r²SCAN predicts that MoTaW (I4mm, No. 107) has an interband ε2 (3 eV) of 23 and an interband ε2 (5 eV) of 20. r²SCAN gives Sc4RhAg (F-43m) an interband ε2 (0.5 eV) of 73, an interband ε2 (0.75 eV) of 35, an interband ε2 (1 eV) of 29, an interband ε2 (1.25 eV) of 29, an interband ε2 (1.5 eV) of 22 and an interband ε2 (2 eV) of 26.